Computed values

| compound | symmetry | case | method | electronic heat capacity coefficient γ [mJ/(mol K²)] |
|---|---|---|---|---|
| DyRu2Pb2 | I4/mmm | - | PBEsol+DMFT | 6.660 |
| La2Ru3Pt | R-3m | - | PBEsol+DMFT | 10.818 |
| Ti2CrRh | P4/mmm | (110) surface plane, 4.2 Å thick film | PBEsol+DMFT | 17.760 |
| LiNi2As2 | I4/mmm | - | PBEsol+DMFT | 7.950 |